{"compound": "orthorhombic NiGe", "space_group": "Pnma", "system": "+1.6% biaxial strain in the (010) plane, other dimensions held", "method": "mBEEF", "D(E) averaged from about 0.2 eV below to about 0.2 eV above E_F [states/eV per atom]": 0.323}